formula; space group; case; theory; largest long-lived d-shell local moment in the paramagnetic state [μB]; largest unscreened (instantaneous) d-shell local moment [μB]
Cu2ZnGeTe4; I-42m; Cr_{Zn} defect, 1 out of 4; PBEsol+DMFT; 4.582; 4.632